Simulation summary

Task: estimate the revTPSS result for LaCo2B2 (I4/mmm).
Answer: volume of the conventional unit cell (Z = 2) 128.7 Å³

Q: What does r²SCAN give for Al3 C4 Zr2 (P6_3/mmc)?
A: The volume of the conventional unit cell (Z = 2) is 215.8 Å³.

Task: estimate the MACE-MPA-0 (machine-learned potential) result for Ba1 O6 Pb1 Zr2 (Pmm2).
Answer: volume of the conventional unit cell 153.5 Å³, number of atoms in the cell 10 and volume per atom 15.35 Å³

Task: estimate the PBE result for Heusler Rh2MnSn (Fm-3m).
Answer: volume of the conventional unit cell 249.1 Å³, number of formula units Z 4 and volume per atom 15.57 Å³

Task: estimate the r²SCAN result for Ag2 Cs1 S1 Se3 V1 (Ama2).
Answer: volume of the conventional unit cell 959.0 Å³ and number of atoms in the cell 32

Q: What does TM give for Al1 Ru1 W1 (I4mm)?
A: The volume of the conventional unit cell is 85.13 Å³, the number of atoms in the cell is 6 and the volume per atom is 14.19 Å³.

Task: estimate the r²SCAN result for β-V2N (P-31m).
Answer: volume of the conventional unit cell 92.97 Å³, number of atoms in the cell 9 and volume per atom 10.33 Å³

Task: estimate the r2SCAN+rVV10 result for O5 Si1 Sn3 (P2/c).
Answer: volume of the conventional unit cell (36 atoms) 555.5 Å³

Task: estimate the rVV10 result for AlGa2N3 (Fmm2) (remark: doubtful: it relaxed to a cell whose proportions differ from the given one's by over 8%).
Answer: volume of the conventional unit cell 333.6 Å³ and number of formula units Z 4

Task: estimate the vdW-DF-cx result for Ge3 Se4 Sn1 (R3m).
Answer: volume of the conventional unit cell (hexagonal axes) 596.3 Å³ and number of formula units Z 3

Q: What does vdW-DF-C09 give for Ag2 Pb1 Se2 (P-3m1)?
A: The volume of the conventional unit cell is 121.3 Å³ and the number of atoms in the cell is 5.

Task: estimate the r2SCAN+U result for Cu1 La1 Ni2 O12 Sr2 Te2 (P2_1).
Answer: volume of the conventional unit cell 508.4 Å³, number of formula units Z 2 and volume per atom 12.71 Å³

Task: estimate the PBEsol result for Al2 Co1 Ga1 (Cmcm).
Answer: volume of the conventional unit cell (Z = 4) 221.5 Å³

Task: estimate the PBEsol+SOC result for antiperovskite Ti3InC (Pm-3m).
Answer: volume of the conventional unit cell (Z = 1) 74.06 Å³

Task: estimate the r²SCAN result for α-PbO2-type SnO2.
Answer: volume of the conventional unit cell 143.1 Å³ and number of formula units Z 4

Q: What does r2SCAN+rVV10 give for O3 Rh1 Y1 (Pnma)?
A: The volume of the conventional unit cell is 226.2 Å³ and the number of formula units Z is 4.

Task: estimate the r²SCAN result for Pd1 Pt4 V3 (Pmmm).
Answer: volume of the conventional unit cell 116.2 Å³ and number of formula units Z 1

Q: What does r²SCAN give for Cr2 Si3 Ti3 (P6_3/mcm)?
A: The volume of the conventional unit cell is 218.9 Å³ and the number of formula units Z is 2.

Q: What does r²SCAN give for C3 Co2 Sc3 Zn1 (Cccm)?
A: The volume of the conventional unit cell (36 atoms) is 481.3 Å³ and the volume per atom is 13.37 Å³.

Q: What does r²SCAN give for Ir1 Ni1 Ti2 (Fm-3m)?
A: The volume of the conventional unit cell (Z = 4) is 226.9 Å³ and the volume per atom is 14.18 Å³.

Task: estimate the r²SCAN result for Al1 Ba2 O6 Ta1 (Fm-3m).
Answer: volume of the conventional unit cell 507.2 Å³ and number of formula units Z 4

Q: What does LDA give for orthorhombic perovskite SrHfO3 (Pnma)?
A: The volume of the conventional unit cell (20 atoms) is 262.0 Å³.

Task: estimate the PBE+U result for CrMnSnO6 (P42nm).
Answer: volume of the conventional unit cell 193.5 Å³ and number of atoms in the cell 18

Task: estimate the SevenNet-l3i5 (machine-learned potential) result for Ga1 Ir1 N1 Sr2 (P4/mmm).
Answer: volume of the conventional unit cell 115.9 Å³ and number of atoms in the cell 5